First-principles data

Task: estimate the DFT (r2SCAN) result for DyRuGa3 [Pm-3m].
Answer: E_form -0.64 eV/atom

Task: estimate the DFT (r2SCAN) result for V6Mo5Si [Immm].
Answer: resistivity × MFP, worst axis 15.2 ×10⁻¹⁶ Ω m²

Q: What does DFT (r2SCAN) give for Sr2ScZn3Sn4 [P-4m2]?
A: The electric field gradient (EFG) Vzz at strontium nuclei is -1.39 ×10²¹ V/m², the asymmetry parameter η of the Sr EFG tensor is 0.07, the abs(CQ) for Sr is 10.2 MHz, the position of the highest-frequency peak in the strontium NQR spectrum is 1.70 MHz, the electric field gradient (EFG) Vzz at scandium nuclei is -1.75 ×10²¹ V/m² and the asymmetry parameter η of the Sc EFG tensor is 0.00.

Task: estimate the r2SCAN+rVV10 result for trigonal SiO₂(011̄1) with an orthorhombic Ba₂ZnBi₂(010) overlayer.
Answer: minimum interfacial distance 2.39 Å

Task: estimate the DFT (r2SCAN) result for the (Si_Zr–Fᵢ) defect complex in monoclinic ZrO₂ [No. 14] (remark: Si_Zr–F_i(+1) can rearrange into a lower defect; Si_Zr–F_i can rearrange into a lower defect; the host may rearrange around Si_Zr–F_i(+1); the host may rearrange around Si_Zr–F_i(+2)).
Answer: ε(2+/1+) − Ev -0.24 eV

Q: What does r2SCAN+rVV10 give for Bi₂SnTe₄ [No. 166] (temp. 300 K)?
A: The κ-weighted median phonon group velocity for transport along the least conductive direction is 0.69 km s⁻¹ and the κ-weighted median phonon lifetime for transport along the least conductive direction is 25 ps.

Task: estimate the DFT (r2SCAN) result for Rh₂MnGa [No. 225] (remark: metallic, and in good metals electrons carry most of the heat).
Answer: Pugh's ductility index (B/G) 2.38, longitudinal elastic wave velocity (vl) 5.56 km s⁻¹, shear-wave speed cs 2.89 km s⁻¹, average sound speed v_avg 3.23 km s⁻¹, Debye temperature TD 402 K and minimum lattice thermal conductivity 1.1 W/(m K)

Q: What does evGW0@r2SCAN give for O1-NiO₂ [No. 164]?
A: The calculated widest band gap in the vicinity of the Fermi level is 2.371 eV and the calculated HOMO-LUMO energy gap ΔEHL is 2.371 eV.

Task: estimate the HSE06+D3 result for Ba₃Cr₂O₈ [No. 166].
Answer: E_form -2.55 eV/atom

Q: What does r2SCAN+rVV10 give for KNa₂AgBr₄ [No. 63]?
A: The hole effective mass along the c axis is 1.5 m_e, the effective mass of holes in the a direction is 2.0 m_e and the hole effective mass along b is 14 m_e.

Q: What does MN12-SX give for Al₆PAs₄Sb [No. 25]?
A: The calculated Eg is 1.70 eV.

Q: What does DFT (r2SCAN) give for Ni₃IrGa₄ [No. 139]?
A: The spontaneous magnetization is 0.048 T and the degree of spin polarisation at the Fermi energy is -1 %.